Computed values

With G0W0 from r²SCAN, we obtain for Si₃Tc₅ (I4/mcm, tetragonal) a lifetime of electrons at 2 eV by G0W0 of 4.0 fs, an inelastic mean free path of electrons at 2 eV by G0W0 of 1.1 nm, an inelastic mean free path of electrons at 5 eV by G0W0 of 0.7 nm, a lifetime of holes at 2 eV by G0W0 of 4.4 fs and an inelastic mean free path of holes at 2 eV by G0W0 of 1.1 nm.
With G0W0 from r²SCAN, we obtain for Al5Si3 (Imma) (start: r²SCAN) a lifetime of electrons at 2 eV by G0W0 of 16.9 fs, an inelastic mean free path of electrons at 2 eV by G0W0 of 10.8 nm, a lifetime of holes at 2 eV by G0W0 of 15.2 fs, an inelastic mean free path of holes at 2 eV by G0W0 of 9.4 nm and an inelastic mean free path of electrons at 5 eV by G0W0 of 2.6 nm.